First-principles data

Np3Rb3Se8Sn in P2/m / r²SCAN+rVV10 / Np 6d partial density of states at the Fermi level per eV per Np atom 0.075 / Np 5f partial density of states at the Fermi level per eV per Np atom 0.52 / Sn 5s partial density of states at the Fermi level per eV per Sn atom 0.16 / Sn 5p partial density of states at the Fermi level per eV per Sn atom 0.014 / Se 4p partial density of states at the Fermi level per eV per Se atom 0.11
La2Pd6Si in P-3m1 / r2SCAN / product of resistivity and electron mean free path along the least favourable axis 26.4 ×10⁻¹⁶ Ω m²